Calculations on VO2F (space group Pmma) with r²SCAN+U yield a total magnetic moment per formula unit of 0.00 Bohr magnetons.
With r²SCAN+rVV10, we obtain for H3 Mn1 Na1 (space group R3̄m, rhombohedral) a total magnetic moment per formula unit of 0.00 Bohr magnetons.
Calculations on BaYNiO4 (space group Pnma) with HSE06 (remark: the magnetic order is undecided) yield a total moment μ_tot of 1.00 μB per formula unit.
Calculations on Fe2 Mo1 O6 (space group P6₃/m, hexagonal) with r²SCAN+U yield a total magnetic moment per formula unit of 0.00 μB.
Calculations on Be1 Ni1 Si1 (space group P4/nmm, tetragonal) with r²SCAN yield a magnetic moment of 0.00 μB/formula unit.
Calculations on Ba8Ta9O27 (space group P4/mmm) with r²SCAN yield a magnetic moment per formula unit of 0.00 μB.
With r²SCAN+rVV10, we obtain for Cd1 Te3 Tl4 (space group Iba2, orthorhombic) a total spin moment per formula unit of 0.00 μB.
Calculations on Ba3 Eu1 O10 Ti4 (space group I4/mmm, tetragonal) with PBEsol (remark: another spin order may be lower) yield a total spin moment per formula unit of 6.38 μB.
Calculations on Bi2Fe2O5 (space group P-3) with r²SCAN+U+rVV10 yield a magnetic moment per formula unit of 0.01 μB.
Calculations on Ca35 N12 Ta1 Te18 (space group P1, triclinic) with r²SCAN+rVV10 (remark: the magnetic order is undecided) yield a total spin moment per formula unit of 0.00 μB.
With HSEsol, we obtain for Be8 Pd1 Te32 Zn23 (space group C2, monoclinic) a total magnetic moment per formula unit of 0.00 Bohr magnetons.
With HISS, we obtain for Co4 Mg1 Zr1 (space group F4̄3m, cubic) (remark: doubtful: the run may have ended in a false, metastable or unconverged electronic or spin state) a net magnetic moment of 4.16 μB per formula unit.
Calculations on Ac1 Ge1 H1 Mg1 (space group P6̄m2, hexagonal) with HSE06 yield a total magnetic moment of 0.00 μB per formula unit.
Calculations on In6 Mg2 Sn1 (space group C2/m, monoclinic) with r²SCAN+rVV10 yield a net moment per formula unit of 0.00 μB.
Calculations on HfSnO3 (space group Pbam) with HSE06 yield a total moment μ_tot of 0.00 μB per formula unit.
Calculations on Cd3MnTe4 (space group Pmm2) with r²SCAN yield a net magnetic moment of 0.00 μB/formula unit.